DFT results

Q: What does r²SCAN give for monoclinic Na2MnSe3 in C2/m?
A: The mean Na Bader volume is 9.5 Å³, the mean Mn Bader volume is 10.6 Å³ and the mean Se Bader volume is 34.1 Å³.